When SnAgRbCl6 (space group #149) (on the lattice of CsAgSnCl6) is calculated with PBEsol+SOC, the theoretical band gap is 1.92 eV.